DFT results

A vacancy on the tellurium sublattice in Hg2BeTe3 (Cmc2_1, No. 36) (site 8b at 0.15 0.19 0.39, in the growth that favours it most) was studied in r²SCAN+rVV10 with HSE06 band edges, where its defect formation energy ΔHD,q (q = -4, EF = EV) equals 5.87 eV.
FeCo3Ge (Cmcm, No. 63) (at 4 GPa) was studied in r²SCAN, where its volume per atom equals 11 Å³/atom.
A cadmium–calcium defect pair (Cd_Ga–Ca_Ga) in GaN was studied in HSE (remark: another spin is within 0.1 eV), where its total magnetic moment in charge state +1 equals 1 Bohr magnetons and its total magnetic moment in charge state 0 equals 0 Bohr magnetons.
Within r²SCAN, L12 Ni3Ge is found to have a volume per atom of 11 Å³/atom.
Within r²SCAN+rVV10 and r²SCAN, Ge3As2P (C2/m, No. 12) is found to have a wavenumber ν̃ of the most intense IR line of 342 cm^-1, an intensity of the strongest IR band of 163 km/mol, a sum of IR intensities of 501 km/mol and a highest polar LO phonon frequency of 374 cm^-1.
Within r²SCAN+rVV10, Ca6SbSe4 (Cmcm, No. 63) is found to have a number of interstitial electrons per formula unit of 0.30.
Co3(P2O7)2 (P-1, No. 2) was studied in HSE, where its calculated energy gap equals 1.9 eV.
Within r²SCAN with HSE06 band edges, a barium-for-potassium substitution in K3B6O10Br (R3m, No. 160) is found to have a number of unpaired spins in charge state +1 of 0.00, a number of unpaired spins in charge state 0 of 1 and a number of unpaired spins in charge state -1 of 0.00.
Within r²SCAN, Ti4CoRh (P4/mmm, No. 123) is found to have a DOS(EF) of 0.60 per eV per atom.
SrAgRhH6 (F-43m, No. 216) was studied in optB88-vdW, where its volume per atom equals 11 Å³/atom.
C8H6Te2 (P2_1/c, No. 14) (at 0.5 GPa) was studied in HSE06+D3, where its average electron effective mass equals 1.83 mₑ.
Within r²SCAN+rVV10, AgTeO2F (P2_1/m, No. 11) is found to have a mean net atomic charge of Ag from Bader analysis of 0.76 e, a mean net atomic charge of Te from Bader analysis of 2.38 e, a mean net atomic charge of O from Bader analysis of -1.19 e and a mean net atomic charge of F from Bader analysis of -0.76 e.